First-principles data

A Ge vacancy (VGe) in K2NiF4-type calcium orthogermanate was studied in r²SCAN with HSE06 band edges, where its (+/2+) double donor level above the valence band equals 1.04 eV, its (+/2+) double donor level below the conduction band equals 4.04 eV, its (4-/3-) transition level above the valence band equals 2.46 eV and its (4-/3-) transition level below the conduction band equals 2.62 eV.

Within HSE06 hybrid DFT, Nb on Hf's site in MgHfN2 [I41/amd] (remark: further charges may be stable) is found to have a (0/+) donor level above the valence band of 1.78 eV and a (0/+) donor level below the conduction band of 0.00 eV.

Cr substituting for Hf (CrHf) in Hf2N2Se [P63/mmc] was studied in HSE06 hybrid DFT, where its (-/0) acceptor level above the valence band equals 0.38 eV, its (-/0) acceptor level below the conduction band equals 1.09 eV, its (2-/-) double acceptor level above the valence band equals 1.17 eV and its (2-/-) double acceptor level below the conduction band equals 0.30 eV.

Within HSE06 hybrid DFT, a Ge-on-Cu antisite defect (GeCu) in Cu2GeSe4Sr [Ama2] (remark: further charges may be stable) is found to have a (0/+) donor level above the valence band of 1.65 eV and a (0/+) donor level below the conduction band of 0.05 eV.

Within HSE06 hybrid DFT, F substituting for S (FS) in S4Y2Zn [Pnma] (4c lattice site at (0.07, 0.25, 0.74) in reduced coordinates) is found to have a (-/+) transition level above the valence band of 3.01 eV and a (-/+) transition level below the conduction band of 0.37 eV.

A Ca vacancy (VCa) in Ca6GaN5 [P63/mcm] was studied in r²SCAN with HSE06 band edges (remark: further charges may be stable), where its (3+/4+) transition level above the valence band equals 0.10 eV, its (3+/4+) transition level below the conduction band equals 1.53 eV, its (2+/3+) triple donor level above the valence band equals 0.60 eV, its (2+/3+) triple donor level below the conduction band equals 1.03 eV, its (2-/2+) transition level above the valence band equals 1.17 eV and its (2-/2+) transition level below the conduction band equals 0.46 eV.

The In–Cl complex (InZn–ClSe) in zinc-blende ZnSe [F-43m] was studied in r2SCAN meta-GGA, where its (0/2+) transition level above the valence band equals 1.22 eV.

The H–Si complex (H_i–Si_Hf) in zircon-type hafnium silicate was studied in r2SCAN meta-GGA (remark: some electrons of Si_Hf–H_i(-3) may be the host's own), where its (3-/-) transition level above the valence band equals 5.89 eV.